DFT results

When MgInBr3 in Cmcm is calculated with r2SCAN+rVV10 with independent particles and HSE06's gap, at long wavelengths, the static birefringence Δn (IPA) is 0.017 and the n(0) (IPA) is 2.11.